cubic InGa$_{3}$N$_{4}$ [#215], negative charge carriers (e⁻) by HSE06 + spin-orbit coupling => (S²σ/τ)_max at room temperature 1.6 ×10¹⁰ W/(m K² s), (S²σ/τ)_max at T = 600 K 4.5 ×10¹⁰ W/(m K² s), (S²σ/τ)_max at T = 900 K 8.0 ×10¹⁰ W/(m K² s)